When Sn3Ti5 [P63/mcm] is calculated with HSE06, the average DOS within approximately ±0.4 eV of the Fermi level is 0.466 states/eV per atom.

We ran HSE06 on ZrCu4S4 [I-42m] and found that its computed direct gap E_g^dir is 2.93 eV and its computed fundamental gap including spin–orbit effects is 2.77 eV.

We ran r²SCAN+rVV10 on TiSbO3Cl [C2/m] and found that its energy above the ground-state hull is 29 meV per atom, its cohesive energy per atom is 5.26 eV/atom, its density ρ is 4.53 g/cm3 and its formation enthalpy with spin-orbit coupling is -2.323 eV/atom.

When TlCuPO4 [C2/c] is calculated with r2SCAN, the net magnetization is 0.00 μB per atom.

When MoRe2S4SeTe [Cm] is calculated with LDA (remark: doubtful: it includes the strain energy of another functional's geometry), the ΔH_f is -0.56 eV/atom.

We ran r2SCAN on Sc5In2Ga2 [Cmce] and found that its number of electrons in occupied 3d states per Sc atom is 1.7, its occupied Sc 3d band center relative to the Fermi level is -1.44 eV, its number of electrons in occupied 5s states per In atom is 1.3, its occupied In 5s band center relative to the Fermi level is -5.64 eV, its number of electrons in occupied 5p states per In atom is 2.5 and its occupied In 5p band center relative to the Fermi level is -1.84 eV.

When Co9WNb2 [P4/mmm] is calculated with r2SCAN, the unscreened Drude plasma frequency ħω_p is 3.65 eV, the lowest unscreened intraband plasma energy over electric-field directions is 3.37 eV, the lowest-energy plasmon is 10.23 eV, the solar absorptance α_s (opaque) is 36 %, the luminous transmittance T_lum for a 10 nm thin film is 7 % and the spectral width of the indefinite-permittivity range is 0.00 eV.

When BeZn2O3 [Cmc21] is calculated with HSE06, the computed direct gap E_g^dir is 3.94 eV, the density ρ is 5.26 g/cm3 and the energy relative to the most stable decomposition products is 28 meV per atom.